r²SCAN and HSE06 gives CCuFKO3 in Pmc21, no. 26 (remark: signs depend on the cell's orientation) a piezoelectric coefficient e15 of -0.04 C/m², a piezoelectric coefficient e24 of 0.39 C/m², a piezoelectric coefficient e31 of 0.03 C/m², a piezoelectric coefficient e32 of 0.46 C/m² and a piezoelectric coefficient e33 of -0.10 C/m².